First-principles data

1. tetragonal Ti₃Ni₂Pd (P4/mmm, tetragonal): DFT (r2SCAN) energy above hull (E_hull) 51 meV atom⁻¹, cohesion energy 4.98 eV/atom, total density of states (TDOS) at E_F 0.79 per eV per atom, bare linear specific-heat coefficient γ_b 11.16 mJ/(mol K²), density 7.17 g/cc
2. tetragonal Ti₂RhPtCu₂Al₂ (P4̄m2, tetragonal): DFT (r2SCAN) energy above hull (E_hull) 17 meV atom⁻¹, cohesion energy 5.15 eV/atom, total density of states (TDOS) at E_F 0.68 per eV per atom, bare linear specific-heat coefficient γ_b 12.88 mJ/(mol K²), density 8.49 g/cc, formation enthalpy with spin-orbit coupling -0.719 eV/atom